Mg₄Ag₃Ga₄ (space group C2/m, monoclinic); r2SCAN; number of electrons outside the atoms per formula unit 0.04
La₃Pt₆Ga₂ (space group Im3̄m, cubic); r2SCAN; number of electrons outside the atoms per formula unit 0.07
Sr₈ON₄ (space group F4̄3m, cubic); r²SCAN+rVV10; number of electrons outside the atoms per formula unit 0.72
Ca5P3 (space group P63/mcm); r2SCAN; number of electrons outside the atoms per formula unit 0.37